Calculated properties

[r2SCAN meta-GGA] Sr3In9Ge2 (#71): unit cell volume = 766.6 Å³, number of atoms in the cell = 28, volume per atom = 27.38 Å³
[DFT (PBE)] Pb3SeTe2 (#164): unit cell volume (Z = 1) = 200.7 Å³
[r2SCAN meta-GGA] Mg2Pb3GeSn2Se8 (#12): unit cell volume (32 atoms) = 832.3 Å³
[PET-OMat-S (machine-learned potential)] GaB3N2P2 (#38): unit cell volume = 170.2 Å³, number of formula units Z = 2